Computed values

With r2SCAN meta-GGA, we obtain for Sc3Hf3FeTe2 (Amm2) a sizes of spin moments (with spin-orbit coupling, Fe) of 1.54 μB and a net spin moment (with spin-orbit coupling) of 1.34 μB per formula unit. With r2SCAN+U, we obtain for Na3UO4 (sodium uranium oxide) (P2/c, #13) a sizes of spin moments (with spin-orbit coupling, U) of 0.81 μB.